{"formula": "Au4Cu2La", "sg": "I4/mmm", "xc": "r2SCAN", "energy above hull [meV/atom]": 73, "cohesive energy [eV/atom]": 4.04, "states at Fermi level [per eV per atom]": 0.57, "unenhanced Sommerfeld coefficient [mJ/(mol K²)]": 9.31, "density [g/cm³]": 13.5, "formation energy with spin-orbit coupling [eV/atom]": -0.416}
{"formula": "Cd3Au2K", "sg": "P6/mmm", "xc": "r2SCAN, harmonic", "ratio of the lowest phonon gap's upper edge to its lower (1 if there is no gap) by r2SCAN": 1, "zero-point energy by r2SCAN [meV per atom]": 16.0, "vibrational entropy at 298 K by r2SCAN [J/(mol K)]": 303.6}
{"formula": "Au2NiMg3", "sg": "P4/mmm", "xc": "PBEsol+DMFT", "electronic heat capacity coefficient γ [mJ/(mol K²)]": 5.412}
{"formula": "Y3SbO3", "sg": "C2/m", "xc": "r2SCAN", "vibrational entropy (50 K) [J/(mol K)]": 16.8, "vibrational entropy (100 K) [J/(mol K)]": 57.4, "vibrational entropy (200 K) [J/(mol K)]": 131.6, "vibrational entropy (298 K) [J/(mol K)]": 188.3, "vibrational entropy (600 K) [J/(mol K)]": 301.0, "vibrational entropy (1000 K) [J/(mol K)]": 387.8}
{"formula": "InHf", "sg": "P4/mmm", "xc": "r2SCAN", "energy above hull [meV/atom]": 0.0, "cohesive energy [eV/atom]": 4.64, "states at Fermi level [per eV per atom]": 0.53, "unenhanced Sommerfeld coefficient [mJ/(mol K²)]": 2.52, "density [g/cm³]": 11.41, "formation energy with spin-orbit coupling [eV/atom]": -0.259}
{"formula": "Cu6Sn5 with Ag on 6 of 12 Cu sites", "xc": "r2SCAN", "volume change on forming from the elements [%]": -1.71, "heat of formation [eV/atom]": 0.0079, "energy above competing phases [eV/atom]": 0.0409}
{"formula": "AlNb6Te", "sg": "Pm-3", "xc": "r2SCAN", "vibrational entropy (50 K) [J/(mol K)]": 18.4, "vibrational entropy (100 K) [J/(mol K)]": 78.4, "vibrational entropy (200 K) [J/(mol K)]": 184.8, "vibrational entropy (298 K) [J/(mol K)]": 257.6, "vibrational entropy (600 K) [J/(mol K)]": 392.8, "vibrational entropy (1000 K) [J/(mol K)]": 493.6}
{"formula": "amorphous Si18.5Al10.6P5.1O65.8", "xc": "r2SCAN+rVV10", "remark": "a learned potential made the glass", "vibrational entropy at 300 K [k_B per atom]": 1.73, "zero-point energy [meV/atom]": 102}